First-principles data

Crystal; Symmetry; Case; Method; Result
BaCaSn; Pnma; Sn 3d5/2 core level; HSE06; BE relative to the VBM 480.93 eV
BaCu2SnS4; P3121; Cu 2p3/2 core level; HSE06; BE relative to the VBM 929.48 eV
cubic boron arsenide; F-43m; As 3d5/2 core level; HSE06; BE relative to the VBM 41.18 eV
trigonal silver aluminum sulfide; P3m1; S 2p3/2 core level; HSE06; BE relative to the VBM 160.22 eV
K4OsO6; R-3c; Os 4f7/2 core level; HSE06; BE relative to the VBM 53.71 eV
8H-zinc sulfide; -; Zn 2p core level, reference: zinc, in space group 194; r2SCAN; "BE relative to the VBM 1020.97 eV; core-level shift -0.83 eV; initial-state contribution to the binding energy shift -2.09 eV; final-state relaxation component of ΔBE 1.26 eV"
orthorhombic Al2InN3; Cmc21; In 3d core level, reference: indium, in space group 139; r2SCAN; "BE relative to the VBM 442.81 eV; core-level shift -1.09 eV; initial-state contribution to the binding energy shift -2.37 eV; final-state relaxation component of ΔBE 1.28 eV"
rhombohedral CuV3P6O24; R3; P 2p core level, reference: CoP, in space group 62; r2SCAN; "BE relative to the VBM 130.51 eV; core-level shift 1.01 eV; initial-state contribution to the binding energy shift -0.91 eV; final-state relaxation component of ΔBE 1.92 eV"
monoclinic NbCrCa2O6; P21/c; Nb 3d5/2 core level; r2SCAN+U; BE relative to the VBM 205.54 eV
W3MoS8; P-6m2; Mo 3d5/2 core level; HSE06; BE relative to the VBM 227.41 eV
tetragonal Hf3GeO8; I-42m; Ge 3d core level, reference: germanium, in space group 227; r2SCAN; "BE relative to the VBM 28.66 eV; core-level shift -0.70 eV; initial-state contribution to the binding energy shift -1.68 eV; final-state relaxation component of ΔBE 0.98 eV"
monoclinic tungsten trioxide; P21/c; W 4f7/2 core level; HSE06; BE relative to the VBM 32.51 eV
trigonal barium zincate; P3121; O 1s core level, reference: IrO2, in space group 136; r2SCAN; "BE relative to the VBM 528.02 eV; core-level shift -1.98 eV; initial-state contribution to the binding energy shift -3.36 eV; final-state relaxation component of ΔBE 1.38 eV"
hexagonal perovskite Nb4Ba5O15; -; Nb 3d5/2 core level; HSE06; BE relative to the VBM 202.81 eV
orthorhombic CuGeO3; Pmma; O 1s core level; HSE06; BE relative to the VBM 527.95 eV